Computed values

According to r2SCAN meta-GGA, orthorhombic In₃GaN₂As₂ in Amm2, No. 38 has a volume of the conventional unit cell (16 atoms) of 321.0 Å³ and a volume per atom of 20.06 Å³.
According to DFT (PBEsol), tetragonal Ba₂ZrSnO₆ in P4/mmm, No. 123 has a volume of the conventional unit cell (10 atoms) of 144.3 Å³ and a volume per atom of 14.43 Å³.